Calculated properties

soda ash in Pmmn by r²SCAN => ε$_{∞}$ 2.08, min. optical phonon freq. 9 cm⁻¹, highest zone-centre vibrational frequency including the LO shift 1596 cm⁻¹
RhSi3SbAs2 in Cm by r²SCAN => ε$_{∞}$ 19.22
β-pearl ash by r²SCAN => ε$_{∞}$ 2.29, min. optical phonon freq. 61 cm⁻¹, highest zone-centre vibrational frequency including the LO shift 1513 cm⁻¹, dielectric factor 1/ε∞ − 1/ε0 in the Fröhlich coupling 0.287
lead chloroiodide in Pnma by r²SCAN => ε$_{∞}$ 6.62
defect chalcopyrite cadmium aluminum selenide by r²SCAN => ε$_{∞}$ 5.53, wavenumber of the lowest optical phonon at the Γ point 67 cm⁻¹, highest zone-centre vibrational frequency including the LO shift 397 cm⁻¹
ordered Na$_{0.5}$Li$_{0.5}$O in P6$_{3}$/mmc by r²SCAN => ε$_{∞}$ 2.52, min. optical phonon freq. 97 cm⁻¹, highest zone-centre vibrational frequency including the LO shift 877 cm⁻¹, dielectric factor 1/ε∞ − 1/ε0 in the Fröhlich coupling 0.229
beta-trilithium phosphate by r²SCAN => ε$_{∞}$ 2.45
lead difluoride in P6$_{3}$mc by r²SCAN => ε$_{∞}$ 3.32, wavenumber of the lowest optical phonon at the Γ point 43 cm⁻¹, highest zone-centre vibrational frequency including the LO shift 346 cm⁻¹, mean infrared-active phonon frequency 106 cm⁻¹; vs measured: PbF2 (phase not stated): electronic permittivity 3.08
Li$_{3}$ScB$_{2}$O$_{6}$ in C2 by GGA-PBEsol => ε$_{∞}$ 3.21, wavenumber of the lowest optical phonon at the Γ point 47 cm⁻¹, highest zone-centre vibrational frequency including the LO shift 1386 cm⁻¹
indium titanate in Imm2 by GGA-PBE => ε$_{∞}$ 4.52, wavenumber of the lowest optical phonon at the Γ point 101 cm⁻¹, highest zone-centre vibrational frequency including the LO shift 811 cm⁻¹, total bandwidth of hyperbolic dispersion 502 cm⁻¹
lead(II) tellurite in P2$_{1}$/c by r²SCAN => ε$_{∞}$ 4.90
LaTlO$_{2}$ in R-3m by HSE => ε$_{∞}$ 5.49, min. optical phonon freq. -58 cm⁻¹, highest vibrational frequency 437 cm⁻¹
LaScN2 in R-3m by r²SCAN => ε$_{∞}$ 12.54
perovskite neodymium scandium oxide by r²SCAN => ε$_{∞}$ 4.53, wavenumber of the lowest optical phonon at the Γ point 91 cm⁻¹, highest zone-centre vibrational frequency including the LO shift 669 cm⁻¹, mean infrared-active phonon frequency 205 cm⁻¹
WSc$_{2}$O$_{6}$ in Pbcn by r²SCAN => ε$_{∞}$ 5.05, wavenumber of the lowest optical phonon at the Γ point 55 cm⁻¹, highest zone-centre vibrational frequency including the LO shift 854 cm⁻¹, mean infrared-active phonon frequency 178 cm⁻¹
Ti$_{2}$RbN$_{3}$ in P-3m1 by r²SCAN => ε$_{∞}$ 9.66, wavenumber of the lowest optical phonon at the Γ point 81 cm⁻¹, highest zone-centre vibrational frequency including the LO shift 673 cm⁻¹, mean infrared-active phonon frequency 133 cm⁻¹